Simulation summary

PET-OMAD-S (machine-learned potential) gives SrCuGe [P63/mmc, #194] a cell volume of 135.9 Å³ and a number of formula units Z of 2.

DFT (PBEsol) gives otavite (CdCO3) [R-3c, #167] a cell volume (hexagonal axes) of 344.4 Å³, a number of atoms in the cell of 30 and a volume per atom of 11.48 Å³.

PW91 predicts that cubic BaTiO3 [Pm-3m] has a cell volume (Z = 1) of 65.13 Å³.

DFT (r2SCAN) predicts that Fe5SiB2 [I4/mcm] has a cell volume (Z = 4) of 315.8 Å³ and a volume per atom of 9.870 Å³.

DFT (r2SCAN) gives Rh3Cu2Sb [P-3m1, #164] a cell volume (6 atoms) of 84.00 Å³.

DFT-LDA gives B4N3As [Amm2, #38] a cell volume (Z = 2) of 121.6 Å³.

GFN1-xTB (tight binding) predicts that Al4As3Sb [I212121, #24] has a cell volume of 716.1 Å³, a number of formula units Z of 4 and a volume per atom of 22.38 Å³.

DFT (r2SCAN) predicts that MgZnAl2Sb2Te2 [Pm, #6] has a cell volume of 242.3 Å³ and a number of formula units Z of 1.